When CoPd8 in I4/mmm is calculated with r2SCAN with spin–orbit coupling, the hardness parameter κ is 1.58, the theoretical limit of the magnetic energy product (BH)_max is 37 kJ/m³ and the spin magnetization is 0.43 T.
When orthorhombic Pd2 Pt5 Rh1 in Fmmm, orthorhombic is calculated with r2SCAN with spin–orbit coupling, the hardness parameter κ is 5.82, the theoretical limit of the magnetic energy product (BH)_max is 31 kJ/m³ and the spin magnetization is 0.40 T.